Simulation summary

Calculations on NiCd₆O₈ in Fm3̄m with r²SCAN+U yield a distance to the convex hull of 26 meV/atom and a volumetric mass density of 7.27 g/cm3.
Calculations on GaKCs₂P₂ in Ibam with r²SCAN+rVV10 shifted to the HSE06 gap yield an a-axis refractive index at 589 nm of 3.14, a refractive index at 589 nm for light polarized along b of 2.91 and a refractive index nc at 589 nm of 3.09.
Calculations on RbIBr₂ in P6₃/mmc with r²SCAN+rVV10 yield an in-plane (ab) electron effective mass of 2.1 m_0 and an electron effective mass along the c axis of 0.44 m_0.
Calculations on RhTl₂Cl₂Br₄ in C2/m with MACE-MPA-0 (machine-learned potential) (remark: without LO-TO splitting) yield a top zone-centre optical mode of 259 cm^-1.